| Crystal | Symmetry | Theory | Remark | Result |
|---|---|---|---|---|
| Cu9AuSn2 | P4/mmm | PET-OMat-S (machine-learned potential) | - | modulus of rigidity (Hill average) 34.67 GPa; VRH Young's modulus 94.62 GPa; c11 145.5 GPa; c12 97.37 GPa; c13 104.9 GPa; c33 144.3 GPa |
| ordered ZnS0.2Se0.4Te0.4 | I-4m2 | PET-OMAD-S (machine-learned potential) | - | modulus of rigidity (Hill average) 27.12 GPa; VRH Young's modulus 70.42 GPa; c11 101.4 GPa; c12 27.90 GPa; c13 46.43 GPa; c33 80.18 GPa |
| KLu2FeO6 | R-3 | CHGNet 0.3.0+D3(BJ) (machine-learned potential) | - | modulus of rigidity (Hill average) 33.31 GPa; VRH Young's modulus 87.40 GPa; c11 148.1 GPa; c12 68.62 GPa; c13 34.36 GPa; c33 132.7 GPa |
| ordered CrTe0.75Se1.25 | R3 | SevenNet-0 (machine-learned potential) | - | modulus of rigidity (Hill average) 37.34 GPa; VRH Young's modulus 94.25 GPa; ω_max(Γ) of the simulation cell 214.5 1/cm; CrSe2–CrTe2 mixing energy (Pa-3 endmembers as reference) 1.342 meV per atom; Poisson's ratio (Hill) 0.262; longitudinal sound velocity vl (polycrystalline) 4.215 km s⁻¹ |
| Mn5Ge | R32 | MACE-MPA-0 (machine-learned potential) | not the ground state | modulus of rigidity (Hill average) 54.32 GPa; VRH Young's modulus 145.0 GPa; c11 258.4 GPa; c12 149.4 GPa; c13 64.94 GPa; c33 252.1 GPa |
| Re6CoNi | P-6m2 | MACE-MPA-0 (machine-learned potential) | - | modulus of rigidity (Hill average) 113.3 GPa; VRH Young's modulus 304.9 GPa; c11 502.2 GPa; c12 278.4 GPa; c13 214.1 GPa; c33 536.3 GPa |
| CrPt4 | I4/m | SevenNet-l3i5 (machine-learned potential) | not the ground state | modulus of rigidity (Hill average) 61.61 GPa; VRH Young's modulus 168.2 GPa; c11 281.9 GPa; c12 162.3 GPa; c13 183.9 GPa; c33 249.8 GPa |
| MgZrIrTl | F-43m | PET-MAD-S 1.6 (machine-learned potential) | - | modulus of rigidity (Hill average) 32.18 GPa; VRH Young's modulus 88.41 GPa; c11 134.9 GPa; c12 107.6 GPa; c44 56.46 GPa; Poisson's ratio (Hill) 0.374 |
| HfMnGa | I4mm | DFT-LDA | - | modulus of rigidity (Hill average) 71.54 GPa; VRH Young's modulus 188.7 GPa; c11 265.8 GPa; c12 116.4 GPa; c13 142.7 GPa; c33 226.2 GPa |
| Pt2Ni3Cu | P4/mmm | MACE-MPA-0 (machine-learned potential) | - | modulus of rigidity (Hill average) 83.81 GPa; VRH Young's modulus 220.7 GPa; c11 336.2 GPa; c12 114.8 GPa; c13 165.5 GPa; c33 244.9 GPa |
| HgCd3SeTe3 | Cm | DFT (PBEsol) | - | modulus of rigidity (Hill average) 13.56 GPa; VRH Young's modulus 36.80 GPa; Poisson's ratio (Hill) 0.357; longitudinal sound velocity vl (polycrystalline) 3.103 km s⁻¹; vt (polycrystal) 1.462 km s⁻¹; elastic-constant Debye temperature TD 153.2 K |
| La2Cu3Sn6 | I4mm | PET-OMat-S (machine-learned potential) | - | modulus of rigidity (Hill average) 22.09 GPa; VRH Young's modulus 59.55 GPa; c11 108.8 GPa; c12 40.91 GPa; c13 45.15 GPa; c33 109.0 GPa |
| Ga4SnO8 | C2/m | MACE-MPA-0 (machine-learned potential) | - | modulus of rigidity (Hill average) 62.22 GPa; VRH Young's modulus 162.1 GPa; Poisson's ratio (Hill) 0.302; longitudinal sound velocity vl (polycrystalline) 6.273 km s⁻¹; vt (polycrystal) 3.339 km s⁻¹; elastic-constant Debye temperature TD 484.8 K |
| Y2CoPtC | P4/mmm | PET-OMat-S (machine-learned potential) | - | modulus of rigidity (Hill average) 52.75 GPa; VRH Young's modulus 138.1 GPa; c11 212.0 GPa; c12 60.18 GPa; c13 52.70 GPa; c33 348.1 GPa |
| Pd7Pb | Fm-3m | PET-OMat-S (machine-learned potential) | - | modulus of rigidity (Hill average) 33.24 GPa; VRH Young's modulus 92.51 GPa; c11 162.2 GPa; c12 132.0 GPa; c44 56.05 GPa; Poisson's ratio (Hill) 0.392 |
| Ba2UCrO6 | Fm-3m | DFT (PBEsol) | - | modulus of rigidity (Hill average) 77.27 GPa; VRH Young's modulus 198.8 GPa; Poisson's ratio (Hill) 0.286; longitudinal sound velocity vl (polycrystalline) 5.733 km s⁻¹; vt (polycrystal) 3.139 km s⁻¹; elastic-constant Debye temperature TD 432.4 K |